crystal & symmetry & system & theory & remark & result \\
\hline
ZnLaFrSe$_3$ & Cmcm, #63 & - & r2SCAN+rVV10 & - & energy spacing of the two uppermost valence bands 0.00 eV \\
SnMnSc$_2$C & P4/mmm, #123 & - & r2SCAN & - & ε$_2$^inter(3 eV) 14; ε$_2$^inter(5 eV) 7.9 \\
Re$_3$Ba$_5$O$_{15}$Cl & P6$_3$cm, #185 & Cl self-interstitial ($\mathrm{Cl_{i}}$) & HSE06 & - & (+1/0) defect level above the top of the valence band 1.59 eV; donor ionization energy (+1/0) 2.51 eV; acceptor ionization energy (0/−1) 1.81 eV; (0/−1) defect level below the bottom of the conduction band 2.29 eV \\
VCsO$_3$ & Pbcm, #57 & holes & r2SCAN with spin–orbit coupling & The holes are so heavy that they may hop rather than move in bands, which the calculation assumes & peak relaxation-time-normalized power factor at 300 K 14 ×10¹⁰ W/(m K² s); peak relaxation-time-normalized power factor at 600 K 15 ×10¹⁰ W/(m K² s); peak relaxation-time-normalized power factor at 900 K 15 ×10¹⁰ W/(m K² s) \\
AuV$_8$Nb$_3$ & P3m1, #156 & - & r2SCAN & - & plasma frequency 2.62 eV; rms Fermi velocity ⟨v_F²⟩^(1/2) 1.93 ×10⁵ m/s; ρ$_{0λ}$ product 15.3 ×10⁻¹⁶ Ω m²; min. plasma freq. 1.70 eV; ω$_p$,max 2.97 eV; ρλ product along the best axis 12.2 ×10⁻¹⁶ Ω m² \\
NiPt(BO3)2 & No. 148 & - & r2SCAN+U & - & shear modulus of elasticity 96.6 GPa; modulus of elasticity 248 GPa; Poisson's coefficient ν 0.28; density 6.79 g/cm^3; bulk modulus 181 GPa; universal elastic anisotropy index 1.0 \\
GaCuNiLa & R3m, #160 & -3% uniaxial strain along [1-100] & HSE03 & - & theoretical E$_{gap}$ 0.00 eV \\
BaAg2Ga2 & P4/nmm & - & r2SCAN & - & unscreened plasma energy of the conduction electrons 4.33 eV; smallest principal Drude plasma energy ħω_p 3.42 eV; lowest bulk plasmon energy 10.50 eV; localized surface plasmon resonance quality factor −ε$_1$/ε$_2$ at 633 nm 0.75; α$_s$ (opaque sample) 32 %; visible light transmission (VLT) through a 10 nm film 30 % \\
AlCoMn$_2$ & F$\bar{4}$3m, #216 & - & r2SCAN & - & K/G 1.14; longitudinal wave speed c$_L$ 5.94 km s⁻¹; transverse sound velocity 3.78 km s⁻¹; average sound speed v$_{avg}$ 4.15 km s⁻¹; θ$_D$ 534 K; minimum lattice thermal conductivity 1.4 W/mK \\
GaFe$_6$Si & P4/mmm, #123 & - & PBEsol+DMFT at 600 K with a fixed double counting & - & magnetic-ion PDOS normalized to the total DOS at the poorer DMFT gap edge (0 when the gap is absent or determined by a wide band) 0.00 %; DMFT average long-lived local moment per Fe atom 1.47 μ_B \\
α-V$_2$Zn$_2$O$_7$ & - & Zn 2p3/2 & HSE06 & - & VBM-referenced binding energy (BE) 1016.00 eV \\
CdCuCsF$_6$ & Imma, #74 & - & r2SCAN shifted to the HSE06 gap & - & refractive index in the long-wavelength limit 1.65; high-frequency relative permittivity 2.73; refractive index at 589 nm 1.71; birefringence Δn at long wavelengths 0.099; birefringence at a wavelength of 589 nm 0.141; Abbe number 13 \\
HoP5 & P21/m & - & GW (G₀W₀@r2SCAN) & 4f levels left out & theoretical E$_{gap}$ 0.73 eV \\
Ag$_2$GeO$_3$ & P2$_1$2$_1$2$_1$, #19 & - & r2SCAN & - & maximum TSM electromechanical coupling k² 0.8 %; maximum e$_{31}$,f of a clamped film 0.24 C m⁻²; highest piezoelectric harvester figure of merit 0.7 GPa \\
VWPt14 & P4/mmm & - & r2SCAN & - & N(E$_F$) including spin-orbit coupling 0.96 per eV per atom; SOC-corrected cohesive energy 5.50 eV per atom \\
SnTiO$_4$ & I4$_1$md, #109 & - & r2SCAN & - & √⟨u_c²⟩ of Ti at 298 K 0.059 Å; u$_{rms}$ of Ti perpendicular to c at 298 K 0.096 Å; √⟨u_c²⟩ of Sn at 298 K 0.051 Å; u$_{rms}$ of Sn perpendicular to c at 298 K 0.062 Å; √⟨u_c²⟩ of O at 298 K 0.065 Å; u$_{rms}$ of O perpendicular to c at 298 K 0.076 Å \\
ordered Co$_3$Al$_{2.5}$Ga$_{1.5}$ & Pm, #6 & - & PBEsol & - & volume per atom 12.6 Å^3/atom \\
LaNiRhSbP & P4/nmm & - & r2SCAN & - & minimum Rh–P interatomic distance 2.37 Å; minimum Ni–Sb interatomic distance 2.54 Å; minimum La–P interatomic distance 3.17 Å \\
InMnF$_3$ & Pm$\bar{3}$m, #221 & - & r2SCAN+U & - & net magnetic moment μ 0.00 μB/atom \\
WSrN$_3$ & P1, #1 & - & HSE06 with spin–orbit coupling & - & undoped Seebeck coefficient at 900 K in the density-of-states scattering model -886 μV K⁻¹ \\
Al$_2$Ag$_2$TeSe$_3$ & C2, #5 & Mg dopant on an Al site ($\mathrm{Mg_{Al}}$), in the growth that favours it most & r2SCAN+rVV10 with HSE06 band edges & - & ΔH$_f$ (E$_F$ = E$_{VBM}$ + E$_g$/2) 0.59 eV \\
C$_{18}$H$_{10}$N$_2$O$_2$S$_2$ & Cc, #9 & - & r2SCAN+rVV10 shifted to the HSE06 gap & - & refractive index in the long-wavelength limit 2.09; high-frequency relative permittivity 4.35; refractive index at 589 nm 2.46; birefringence Δn at long wavelengths 0.625; birefringence at a wavelength of 589 nm 1.230; photon energy at which the direct absorption coefficient reaches 1 μm⁻¹ 2.36 eV \\
ZrThBa$_2$O$_6$ & C2/m, #12 & - & HSE06 & - & theoretical smallest valence-to-conduction band separation at the same k-point 5.68 eV \\
In$_4$AuCu & P4/mmm, #123 & - & PBEsol & doubtful: differences from other cells or methods may come from unequal k-meshes, smearings or other settings & average linear thermal expansion coefficient at 300 K 18.66 ppm/K; Grüneisen γ(300 K) 2.124 \\
PbAcInCl6 & P42nm & - & r2SCAN+rVV10 & - & theoretical E$_{gap}$ 3.54 eV \\
KCrCO$_7$P & P2$_1$, #4 & - & r2SCAN+U & - & per-atom electron population of the occupied K(3p) states 6.0; normalized first moment of the occupied K 3p projected density of states about the VBM -11.32 eV; per-atom electron population of the occupied Cr(3d) states 3.9; normalized first moment of the occupied Cr 3d projected density of states about the VBM -3.14 eV; per-atom electron population of the occupied C(2p) states 1.4; normalized first moment of the occupied C 2p projected density of states about the VBM -5.64 eV \\
HfLuSiON glass (18.6 at.% Hf, 14.5 at.% Lu, 4.1 at.% Si, 54.7 at.% O and 8.2 at.% N) & - & - & r2SCAN+rVV10 & a learned potential made the glass & high-frequency dielectric constant ε$_∞$ 4.33; ε(0) 18.0 \\
CsKCdCl4 & P21/m & - & r2SCAN+rVV10 shifted to the HSE06 gap & - & refractive index in the long-wavelength limit 1.63; high-frequency relative permittivity 2.66; refractive index at 589 nm 1.65; birefringence Δn at long wavelengths 0.024; birefringence at a wavelength of 589 nm 0.025; Abbe number 42 \\
ordered Sr$_{0.5}$Ca$_{0.5}$O & R$\bar{3}$m, #166 & at 300 K & r2SCAN & - & a-axis lattice thermal conductivity of a single 100 nm grain 6.2 W/mK; intragranular κ$_{lat}$ along the b axis (grain size 100 nm) 6.2 W/mK; lattice contribution to the thermal conductivity along c within one grain of size 100 nm 4.8 W/mK \\
BaTa$_2$O$_{11}$As$_2$ & R$\bar{3}$m, #166 & holes & r2SCAN with spin–orbit coupling & - & Seebeck coefficient at 300 K and a carrier concentration of 1e+18 cm⁻³ 739 μV K⁻¹; Seebeck coefficient at 300 K and a carrier concentration of 1e+19 cm⁻³ 540 μV K⁻¹; Seebeck coefficient at 300 K and a carrier concentration of 1e+20 cm⁻³ 343 μV K⁻¹; Seebeck coefficient at 300 K and a carrier concentration of 1e+21 cm⁻³ 148 μV K⁻¹ \\
Ca$_4$S$_3$ & R$\bar{3}$m, #166 & - & PBEsol & - & volume per atom 25.1 Å^3/atom \\
Nb3Fe8Rh & P3m1 & - & r2SCAN & - & Rh magnetic moment 0.65 μ_B \\